r2SCAN+D3(BJ)-ATM gives SrMgSe₄ [#23] a unit-cell volume of 306.4 Å³, a number of atoms in the cell of 12 and a volume per atom of 25.54 Å³.